[r2SCAN, for the best-conducting or the mean polarisation] Sc3Sb2Se in No. 71 (remark: above a zero of ε1 at 0.93 eV that is too damped to count): energy of the lowest plasmon for the best-conducting or the mean polarisation = 16.60 eV